First-principles data

- Sc5Pt3 (P63/mcm): r2SCAN unit cell volume 310.4 Å³, number of formula units Z 2, volume per atom 19.40 Å³
- TiRuSi (Pnma): PBEsol unit cell volume (Z = 4) 170.1 Å³, volume per atom 14.17 Å³
- NaLi2N3C3O3 (Cm, no. 8): MACE-MPA-0+D3(BJ) (machine-learned potential) volume of the unit cell (Z = 2) 299.6 Å³
- VRu3Ge2 (P4/mmm, no. 123): PBEsol unit-cell volume 80.18 Å³, number of formula units Z 1
- Sc4AlN5 (R-3m, no. 166): SevenNet-l3i5+D3(BJ) (machine-learned potential) conventional cell volume (hexagonal axes) 318.2 Å³, number of formula units Z 3
- B2 RuSi: r2SCAN volume of the conventional unit cell (2 atoms) 24.72 Å³
- Sr2ZrTiO6 (I4/m, no. 87): r2SCAN conventional cell volume 258.0 Å³, number of atoms in the cell 20
- PbSn2HgTe4 (Cmmm, no. 65): PBEsol unit-cell volume (Z = 2) 488.8 Å³, volume per atom 30.55 Å³
- RbKHgTe (F-43m, no. 216): r2SCAN unit cell volume 607.1 Å³, number of formula units Z 4
- ZrTi2PtSi4 (Pm, no. 6): PBEsol unit-cell volume 122.9 Å³, number of formula units Z 1
- Ba3Mg2As4 (C2/m): r2SCAN+SOC cell volume 535.4 Å³, number of atoms in the cell 18
- Ti2RhS4 (C2/m, no. 12): PBEsol volume of the unit cell (Z = 2) 221.5 Å³
- Sc6C (P-31m): r2SCAN volume of the unit cell (7 atoms) 156.5 Å³
- GaAlAs2 (P3m1, no. 156): GFN1-xTB (tight binding) cell volume V 91.25 Å³, number of formula units Z 1
- HfGeSi2O8 (P2/m, no. 10): MACE-MPA-0+D3(BJ) (machine-learned potential) volume of the conventional unit cell (12 atoms) 112.1 Å³
- PbSn3O4 (Pmm2, no. 25): PBE+D3(BJ) cell volume 145.5 Å³, number of formula units Z 1
- HfTeS (P3m1, no. 156): r2SCAN+rVV10 volume of the conventional unit cell (Z = 1) 79.65 Å³, volume per atom 26.55 Å³
- tetragonal Cu2CdGeSe4: r2SCAN cell volume V 369.4 Å³, number of formula units Z 2
- SrAgZn (Imm2, no. 44): r2SCAN unit cell volume 295.6 Å³, number of atoms in the cell 12, volume per atom 24.63 Å³
- Mg3La4Ag (P4/mmm, no. 123): r2SCAN conventional cell volume 242.9 Å³, number of formula units Z 1
- Hf3Zr2TiSn2 (Fmmm, no. 69): r2SCAN+SOC cell volume V 678.0 Å³, number of atoms in the cell 32
- ottemannite (Sn2S3) (Pnma): PET-MAD-S 1.6 (machine-learned potential) cell volume V (Z = 4) 493.4 Å³, volume per atom 24.67 Å³
- RbGaP2 (P21): r2SCAN unit-cell volume (Z = 2) 210.3 Å³
- B7N2P5 (I-4m2, no. 119): PBEsol cell volume (28 atoms) 276.1 Å³
- Zn3TeS2 (I-4m2, no. 119): HSE06 unit-cell volume (Z = 2) 273.1 Å³
- YTaN2 (R-3m, no. 166): HSE12s+SOC volume of the conventional unit cell (hexagonal axes, 12 atoms) 143.3 Å³
- Mn5Si (R32, no. 155): TM (remark: doubtful) unit cell volume (hexagonal axes, 18 atoms) 193.9 Å³, volume per atom 10.77 Å³
- Sn3SiO8 (Cmmm): MACE-MPA-0 (machine-learned potential) unit-cell volume 271.4 Å³, number of formula units Z 2
- IrCo3Si4 (R3): GFN1-xTB (tight binding) unit-cell volume (hexagonal axes, 24 atoms) 296.5 Å³, volume per atom 12.35 Å³
- Pb2SnSe3 (Imm2, no. 44): optB86b-vdW unit cell volume (Z = 2) 341.6 Å³
- MgV2O6 (Amm2, no. 38): r2SCAN+D3(BJ) unit cell volume (18 atoms) 263.3 Å³
- ZnO (F-43m, no. 216): r2SCAN unit cell volume 94.37 Å³, number of atoms in the cell 8, volume per atom 11.80 Å³